Calculated properties

Within r2SCAN+rVV10, Ag2IrCl8 in C2/m is found to have a nearest neighbours (Cl–Cl) of 2.16 Å, a nearest neighbours (Ir–Cl) of 2.32 Å and a nearest neighbours (Ag–Cl) of 2.47 Å.
C₈H₂O₄F₄·2H₂O in P2₁/c was studied in r2SCAN+rVV10, where its nearest neighbours (H–O) equals 0.97 Å, its nearest neighbours (C–O) equals 1.23 Å, its nearest neighbours (C–F) equals 1.33 Å and its nearest neighbours (C–C) equals 1.38 Å.